First-principles data

K<sub>2</sub>YHfS<sub>4</sub> (potassium yttrium hafnium sulfide) (space group #10) by DFT-r2SCAN -> spectral reflectance R(λ) at 450 nm 17 %, spectral reflectance R(λ) at 550 nm 14 %, spectral reflectance R(λ) at 633 nm 11 %, spectral reflectance R(λ) at 650 nm 10 %
Sm2TiO5 (space group Pnma), at 600 K by DFT-r2SCAN -> phonon frequency at 50% of cumulative κ<sub>lat</sub> (grain size 100 nm) 65 cm-1, phonon frequency at 90% of cumulative κ<sub>lat</sub> (grain size 100 nm) 291 cm-1